Simulation summary

According to r²SCAN, Sr₅Al₅Bi (space group P6̄m2) has a plasmonic FOM (−Re ε/Im ε) at 633 nm of 0.17, an α_s (opaque sample) of 46 %, a daylight transmittance of a 10 nm film of 27 %, a spectral width of the hyperbolic regime of 0.00 eV and an absorptive part ε_2 of the interband dielectric function averaged from 800 to 2500 nm of 27. At the r2SCAN+rVV10 level, Cu(O₂)F (space group C222₁) shows a plasmonic FOM (−Re ε/Im ε) at 633 nm of 0.18, an α_s (opaque sample) of 48 %, a spectral width of the hyperbolic regime of 0.14 eV and an absorptive part ε_2 of the interband dielectric function averaged from 800 to 2500 nm of 17.